Computed values

compound; space group; functional; result
Tl2SrZnF6; C2/m, No. 12; r2SCAN; cell volume V (20 atoms) 336.2 Å³
I2BrF; C2/m, No. 12; rVV10; "volume of the conventional unit cell 521.9 Å³; number of formula units Z 4"